First-principles data

[DFT-r2SCAN] La2Au4InSn3 (space group P-4m2): reflectance (450 nm) = 54 %, reflectance (550 nm) = 54 %, reflectance (633 nm) = 57 %, reflectance (650 nm) = 57 %
[DFT-r2SCAN] tetragonal InCoYLa2 (space group P4/mmm, no. 123): reflectance (450 nm) = 51 %, reflectance (550 nm) = 47 %, reflectance (633 nm) = 50 %, reflectance (650 nm) = 49 %
[DFT-r2SCAN] tetragonal RuFeMgP2 (space group I-4m2, no. 119): reflectance (450 nm) = 39 %, reflectance (550 nm) = 42 %, reflectance (633 nm) = 45 %, reflectance (650 nm) = 46 %
[DFT-r2SCAN] TaIrSi (space group P21/m): reflectance (450 nm) = 51 %, reflectance (550 nm) = 54 %, reflectance (633 nm) = 53 %, reflectance (650 nm) = 54 %
[DFT-r2SCAN] tetragonal Ag2RuSc2 (space group I4/mmm, no. 139): reflectance (450 nm) = 47 %, reflectance (550 nm) = 46 %, reflectance (633 nm) = 51 %, reflectance (650 nm) = 53 %
[DFT-r2SCAN] orthorhombic AlZn2AgBa2 (space group Ibam, no. 72): reflectance (450 nm) = 58 %, reflectance (550 nm) = 59 %, reflectance (633 nm) = 60 %, reflectance (650 nm) = 60 %
[DFT-r2SCAN] orthorhombic Sn5Y2 (space group Pmmn, no. 59): reflectance (450 nm) = 55 %, reflectance (550 nm) = 60 %, reflectance (633 nm) = 62 %, reflectance (650 nm) = 63 %
[DFT-r2SCAN] NaEuPd4 (space group F-43m): reflectance (450 nm) = 54 %, reflectance (550 nm) = 58 %, reflectance (633 nm) = 57 %, reflectance (650 nm) = 57 %
[r²SCAN+rVV10] cubic La4AsSe3 (space group Pm-3m, no. 221): reflectance (450 nm) = 19 %, reflectance (550 nm) = 20 %, reflectance (633 nm) = 13 %, reflectance (650 nm) = 11 %
[DFT-r2SCAN] GdFe2Si2 (space group I4/mmm): reflectance (450 nm) = 41 %, reflectance (550 nm) = 45 %, reflectance (633 nm) = 47 %, reflectance (650 nm) = 47 %
[DFT-r2SCAN] tetragonal Ni9Ti2Sc (space group P4/mmm, no. 123): reflectance (450 nm) = 65 %, reflectance (550 nm) = 65 %, reflectance (633 nm) = 67 %, reflectance (650 nm) = 67 %
[r²SCAN+rVV10] NaCl-type BiEr: reflectance (450 nm) = 42 %, reflectance (550 nm) = 41 %, reflectance (633 nm) = 42 %, reflectance (650 nm) = 42 %